Simulation summary

1. Cu2CdGeTeS3 (Cm), vacant copper site, under the most favorable growth conditions for the defect: r2SCAN with HSE06 band edges formation energy with the Fermi level at midgap 0.08 eV
2. Na3Tm2InSe6 (C2/m), substitutional zirconium impurity at the thulium site, under the most favorable growth conditions for the defect: r2SCAN+rVV10 with HSE06 band edges (remark: further charges may be stable) formation energy with the Fermi level at midgap -0.35 eV
3. kyanite (Al2SiO5), interstitial silicon, under the most favorable growth conditions for the defect: r2SCAN with HSE06 band edges formation energy with the Fermi level at midgap 6.25 eV
4. 2H-CuScO2 (P63/mmc), Sc on Cu's site, in the growth that favours it most: r2SCAN with HSE06 band edges (remark: further charges may be stable) formation energy with the Fermi level at midgap 5.23 eV
5. Ga4SnS7 (Pc), vacant sulfur site, 2a position (0.36, 0.42, 0.69), optimal growth conditions for forming this defect: r2SCAN with HSE06 band edges formation energy with the Fermi level at midgap 1.11 eV
6. Ba2BN2F (Pnma), substitutional oxygen impurity at the fluorine site, under the most favorable growth conditions for the defect: r2SCAN with HSE06 band edges (remark: further charges may be stable) formation energy with the Fermi level at midgap 0.74 eV
7. BaSbO(BO3) (Pnma), substitutional silicon impurity at the boron site, under the most favorable growth conditions for the defect: r2SCAN with HSE06 band edges formation energy with the Fermi level at midgap 1.84 eV
8. rock-salt CaSe, vacant calcium site, under the most favorable growth conditions for the defect: r2SCAN+rVV10 with HSE06 band edges formation energy with the Fermi level at midgap 0.90 eV
9. Mg6ZrO8 (Fm-3m), substitutional dysprosium impurity at the zirconium site, under the most favorable growth conditions for the defect: r2SCAN with HSE06 band edges (remark: further charges may be stable; The perfect crystal gains by a distortion that a defect or a carrier set off in another calculation, so it is probably unstable at 0 K, and these numbers are for the undistorted form) formation energy with the Fermi level at midgap 1.61 eV
10. MgZn2Se3 (Cc), substitutional iron impurity at the magnesium site, under the most favorable growth conditions for the defect: r2SCAN with HSE06 band edges formation energy with the Fermi level at midgap 0.33 eV
11. ScSbTe3 (Pnma), substitutional chromium impurity at the scandium site, under the most favorable growth conditions for the defect: r2SCAN+rVV10 with HSE06 band edges formation energy with the Fermi level at midgap 0.15 eV
12. Mg3Te2Se (Cc), substitutional fluorine impurity at the selenium site, under the most favorable growth conditions for the defect: r2SCAN+rVV10 with HSE06 band edges formation energy with the Fermi level at midgap 1.35 eV
13. Na2BeSiO4 (P21/c), substitutional aluminum impurity at the beryllium site, under the most favorable growth conditions for the defect: r2SCAN with HSE06 band edges (remark: further charges may be stable) formation energy with the Fermi level at midgap -0.24 eV
14. Si2ON2 (Cmc21), N on O's site, in the growth that favours it most: r2SCAN with HSE06 band edges formation energy with the Fermi level at midgap 1.36 eV
15. BaSn2O2(OH)2 (P21/m), substitutional fluorine impurity at the oxygen site, 4f (0.15, 0.5, 0.72), μi fixed by equilibrium with the decomposition products: r2SCAN+rVV10 with HSE06 band edges formation energy with the Fermi level at midgap 0.86 eV
16. Na3SbO3 (I-43m), substitutional chlorine impurity at the oxygen site, under the most favorable growth conditions for the defect: r2SCAN with HSE06 band edges formation energy with the Fermi level at midgap 2.16 eV
17. Cd4BeS5 (I-4), cadmium-on-sulfur antisite, 8g (0.08, 0.82, 0.79), in the defect's most favourable growth limit: r2SCAN with HSE06 band edges formation energy with the Fermi level at midgap 1.39 eV
18. SrSeO3 (P21/m), substitutional nickel impurity at the strontium site, under the most favorable growth conditions for the defect: r2SCAN with HSE06 band edges formation energy with the Fermi level at midgap 1.57 eV
19. Al2(CN2)3 (R-3c), Si on Al's site, in equilibrium with the phases into which the crystal would decompose: r2SCAN with HSE06 band edges formation energy with the Fermi level at midgap 1.75 eV
20. CoAs2 (P21/c), C on As's site, site 4e at 0.16 0.13 0.83, in the growth that favours it most: r2SCAN with HSE06 band edges formation energy with the Fermi level at midgap 3.46 eV
21. Al4SbAs3 (P-43m), interstitial H, in the growth that favours it most: r2SCAN+rVV10 with HSE06 band edges formation energy with the Fermi level at midgap 1.77 eV
22. BiScO4 (Cmmm), vacant oxygen site, Wyckoff 4g, x = 0.31, y = 0, z = 0, equilibrium with the decomposition phases: r2SCAN with HSE06 band edges (remark: further charges may be stable) formation energy with the Fermi level at midgap 1.04 eV
23. SrBe3O4 (P-62c), vacant oxygen site, defect at 2d (2/3, 1/3, 0.25), optimal synthesis conditions for its formation: r2SCAN with HSE06 band edges (remark: further charges may be stable) formation energy with the Fermi level at midgap -0.45 eV
24. 2H-WSe2 (P63/mmc), ruthenium interstitial, under the most favorable growth conditions for the defect: r2SCAN+rVV10 with HSE06 band edges formation energy with the Fermi level at midgap 3.81 eV
25. GeSb4S7 (P21/m), substitutional nickel impurity at the germanium site, under the most favorable growth conditions for the defect: r2SCAN+rVV10 with HSE06 band edges (remark: further charges may be stable) formation energy with the Fermi level at midgap 0.91 eV
26. La2SiO5 (C2/c), substitutional nitrogen impurity at the oxygen site, 8f (0.2, 0.44, 0.43), growth conditions giving the lowest defect formation energy: r2SCAN with HSE06 band edges formation energy with the Fermi level at midgap 1.68 eV
27. α-AlF3 (R-3c), substitutional oxygen impurity at the fluorine site, under the most favorable growth conditions for the defect: r2SCAN with HSE06 band edges formation energy with the Fermi level at midgap 1.82 eV
28. HfS3 (Cmcm), substitutional arsenic impurity at the sulfur site, 8g (0.2, 0.91, 0.25), in the defect's most favourable growth limit: r2SCAN+rVV10 with HSE06 band edges formation energy with the Fermi level at midgap 1.85 eV
29. cuspidine (Ca4Si2O7F2), substitutional sulfur impurity at the fluorine site, site 4e, (x, y, z) = (0.43, 0.51, 0.6), μ limit with the lowest defect E_form: r2SCAN with HSE06 band edges formation energy with the Fermi level at midgap 1.99 eV
30. BaSb2Se4 (P21/c), interstitial antimony, under the most favorable growth conditions for the defect: r2SCAN+rVV10 with HSE06 band edges (remark: further charges may be stable) formation energy with the Fermi level at midgap 1.89 eV
31. AgAlGe2O6 (C2/c), vacant silver site, host decomposition products as atomic reservoirs: r2SCAN with HSE06 band edges (remark: further charges may be stable) formation energy with the Fermi level at midgap 0.11 eV
32. Sn(IO3)4 (P-1), Cr on Sn's site, in equilibrium with the phases into which the crystal would decompose: r2SCAN+rVV10 with HSE06 band edges formation energy with the Fermi level at midgap 0.10 eV